Computed values

When rock-salt ThC [Fm-3m] is calculated with r2SCAN, the unscreened free-electron (Drude) plasma energy is 3.43 eV, the lowest plasmon energy ħω_pl is 13.67 eV, the percentage of solar radiation absorbed by an opaque slab is 54 %, the luminous transmittance of a 10 nm thick film is 43 % and the avg. Im ε_inter for λ from 800 to 2500 nm is 18.
We ran r2SCAN+rVV10 on Sr2SnBi4 [P-4m2] and found that its unscreened free-electron (Drude) plasma energy is 4.41 eV, its lowest principal unscreened plasma frequency is 0.90 eV, its lowest plasmon energy ħω_pl is 12.80 eV, its percentage of solar radiation absorbed by an opaque slab is 46 %, its luminous transmittance of a 10 nm thick film is 37 % and its width of the hyperbolic region is 0.45 eV.
We ran r2SCAN on orthorhombic SrCu2Zn3 [#63] and found that its unscreened free-electron (Drude) plasma energy is 4.54 eV, its lowest principal unscreened plasma frequency is 4.20 eV, its lowest plasmon energy ħω_pl is 11.24 eV, its Q_LSP (−ε′/ε″) at 633 nm is 1.3, its percentage of solar radiation absorbed by an opaque slab is 27 % and its luminous transmittance of a 10 nm thick film is 40 %.
We ran r2SCAN on tetragonal BiScNbO6 [#102] and found that its unscreened free-electron (Drude) plasma energy is 1.99 eV, its lowest principal unscreened plasma frequency is 1.24 eV, its lowest plasmon energy ħω_pl is 1.08 eV, its width of the transparency window above the plasmon is 0.52 eV, its percentage of solar radiation absorbed by an opaque slab is 75 % and its luminous transmittance of a 10 nm thick film is 68 %.
When HfZr3S6 [C2/m] is calculated with r2SCAN, the unscreened free-electron (Drude) plasma energy is 3.91 eV, the lowest principal unscreened plasma frequency is 3.14 eV, the lowest plasmon energy ħω_pl is 20.17 eV, the Q_LSP (−ε′/ε″) at 633 nm is 0.31, the percentage of solar radiation absorbed by an opaque slab is 55 % and the luminous transmittance of a 10 nm thick film is 63 %.
We ran r2SCAN on tetragonal Ba2Mg4Ge3Bi [#115] and found that its unscreened free-electron (Drude) plasma energy is 4.31 eV, its lowest principal unscreened plasma frequency is 0.30 eV, its lowest plasmon energy ħω_pl is 11.47 eV, its percentage of solar radiation absorbed by an opaque slab is 50 %, its luminous transmittance of a 10 nm thick film is 24 % and its width of the hyperbolic region is 0.91 eV.
When Hf3NiAl2C [Fd-3m] is calculated with r2SCAN, the unscreened free-electron (Drude) plasma energy is 1.53 eV, the lowest plasmon energy ħω_pl is 17.51 eV, the Q_LSP (−ε′/ε″) at 633 nm is 0.05, the percentage of solar radiation absorbed by an opaque slab is 45 %, the luminous transmittance of a 10 nm thick film is 25 % and the avg. Im ε_inter for λ from 800 to 2500 nm is 36.
When rhombohedral CaCu2Ga [#166] is calculated with r2SCAN, the unscreened free-electron (Drude) plasma energy is 6.36 eV, the lowest principal unscreened plasma frequency is 3.49 eV, the lowest plasmon energy ħω_pl is 3.31 eV, the width of the transparency window above the plasmon is 0.00 eV, the Q_LSP (−ε′/ε″) at 633 nm is 1.7 and the percentage of solar radiation absorbed by an opaque slab is 31 %.
We ran r2SCAN on MgIrAgZn [F-43m] and found that its unscreened free-electron (Drude) plasma energy is 6.65 eV, its lowest plasmon energy ħω_pl is 12.52 eV, its Q_LSP (−ε′/ε″) at 633 nm is 0.69, its percentage of solar radiation absorbed by an opaque slab is 30 %, its luminous transmittance of a 10 nm thick film is 33 % and its avg. Im ε_inter for λ from 800 to 2500 nm is 28.
When tetragonal ZrPd12Bi3 [#123] is calculated with r2SCAN, the unscreened free-electron (Drude) plasma energy is 3.13 eV, the lowest principal unscreened plasma frequency is 2.27 eV, the Q_LSP (−ε′/ε″) at 633 nm is 0.03, the percentage of solar radiation absorbed by an opaque slab is 40 %, the luminous transmittance of a 10 nm thick film is 15 % and the width of the hyperbolic region is 0.00 eV.
We ran r2SCAN on monoclinic Ni2PdZn8 [#12] and found that its unscreened free-electron (Drude) plasma energy is 6.20 eV, its lowest principal unscreened plasma frequency is 5.40 eV, its lowest plasmon energy ħω_pl is 13.56 eV, its Q_LSP (−ε′/ε″) at 633 nm is 0.25, its percentage of solar radiation absorbed by an opaque slab is 32 % and its luminous transmittance of a 10 nm thick film is 24 %.
We ran r2SCAN on Sr2Pd4AuGe3 [P-4m2] and found that its unscreened free-electron (Drude) plasma energy is 4.82 eV, its lowest principal unscreened plasma frequency is 3.42 eV, its lowest plasmon energy ħω_pl is 12.52 eV, its Q_LSP (−ε′/ε″) at 633 nm is 0.85, its percentage of solar radiation absorbed by an opaque slab is 35 % and its luminous transmittance of a 10 nm thick film is 42 %.
When monoclinic Zr8Bi2S [#12] is calculated with r2SCAN, the unscreened free-electron (Drude) plasma energy is 2.42 eV, the lowest principal unscreened plasma frequency is 1.81 eV, the lowest plasmon energy ħω_pl is 16.97 eV, the percentage of solar radiation absorbed by an opaque slab is 46 %, the luminous transmittance of a 10 nm thick film is 23 % and the width of the hyperbolic region is 0.00 eV.
When orthorhombic FeRhPt2 [#65] is calculated with r2SCAN, the unscreened free-electron (Drude) plasma energy is 6.60 eV, the lowest principal unscreened plasma frequency is 6.13 eV, the Q_LSP (−ε′/ε″) at 633 nm is 0.54, the percentage of solar radiation absorbed by an opaque slab is 28 %, the luminous transmittance of a 10 nm thick film is 15 % and the width of the hyperbolic region is 0.00 eV.
When monoclinic Y6SnP2Te3 [#12] is calculated with r2SCAN+rVV10, the unscreened free-electron (Drude) plasma energy is 3.26 eV, the lowest principal unscreened plasma frequency is 2.46 eV, the lowest plasmon energy ħω_pl is 15.84 eV, the percentage of solar radiation absorbed by an opaque slab is 63 %, the luminous transmittance of a 10 nm thick film is 49 % and the width of the hyperbolic region is 0.06 eV.
When cubic TiRuPtZn [#216] is calculated with r2SCAN, the unscreened free-electron (Drude) plasma energy is 1.99 eV, the lowest plasmon energy ħω_pl is 14.72 eV, the percentage of solar radiation absorbed by an opaque slab is 44 %, the luminous transmittance of a 10 nm thick film is 20 % and the avg. Im ε_inter for λ from 800 to 2500 nm is 38.